DFT results

- MnCo6Al5 (space group Cmmm): r²SCAN, quasi-harmonic to first order, at constant pressure, with the electrons' part, if any constant-pressure heat capacity C_p at room temperature computed with the r2SCAN functional 266 J/(mol K)
- Fe₆Ga (space group R3̄m, No. 166): r²SCAN, quasi-harmonic to first order, at constant pressure, with the electrons' part, if any constant-pressure heat capacity C_p at room temperature computed with the r2SCAN functional 165.2 J/(mol K)
- La₂InTe (space group Cmcm, No. 63): r²SCAN+rVV10, quasi-harmonic to first order, at constant pressure, with the electrons' part, if any constant-pressure heat capacity C_p at room temperature computed with the r2SCAN functional 101.2 J/(mol K)
- Sc₂InAl₂ (space group Cmmm, No. 65): r²SCAN, quasi-harmonic to first order, at constant pressure, with the electrons' part, if any constant-pressure heat capacity C_p at room temperature computed with the r2SCAN functional 118.0 J/(mol K)
- Ta4MoC4 (space group P3m1): r²SCAN, quasi-harmonic to first order, at constant pressure, with the electrons' part, if any constant-pressure heat capacity C_p at room temperature computed with the r2SCAN functional 174.6 J/(mol K)
- BaYbF₄ (space group I4₁/amd, No. 141): r²SCAN, quasi-harmonic to first order, at constant pressure, with the electrons' part, if any constant-pressure heat capacity C_p at room temperature computed with the r2SCAN functional 144.0 J/(mol K)
- C40 TiSi₂: r²SCAN, quasi-harmonic to first order, at constant pressure, with the electrons' part, if any constant-pressure heat capacity C_p at room temperature computed with the r2SCAN functional 66.3 J/(mol K); vs experiment: TiSi2 (Fddd): heat capacity 65.5 J/(mol K) (298.15 K)
- SrRuO4 (space group I41/a): r²SCAN, quasi-harmonic to first order, at constant pressure, with the electrons' part, if any constant-pressure heat capacity C_p at room temperature computed with the r2SCAN functional 119.4 J/(mol K)
- rock-salt BaO (space group Fm3̄m, No. 225): r²SCAN, quasi-harmonic to first order, at constant pressure, with the electrons' part, if any constant-pressure heat capacity C_p at room temperature computed with the r2SCAN functional 48.2 J/(mol K); vs experiment: heat capacity 47.3 J/(mol K) (298.15 K)
- L12 Fe₃Ga (space group Pm3̄m, No. 221): r²SCAN, quasi-harmonic to first order, at constant pressure, with the electrons' part, if any constant-pressure heat capacity C_p at room temperature computed with the r2SCAN functional 95.2 J/(mol K)
- LiMgP (space group P4̄3m, No. 215): r²SCAN, quasi-harmonic to first order, at constant pressure, with the electrons' part, if any constant-pressure heat capacity C_p at room temperature computed with the r2SCAN functional 66.3 J/(mol K)
- AlNbO₃ (space group Pca2₁, No. 29): r²SCAN, quasi-harmonic to first order, at constant pressure, with the electrons' part, if any constant-pressure heat capacity C_p at room temperature computed with the r2SCAN functional 85.0 J/(mol K)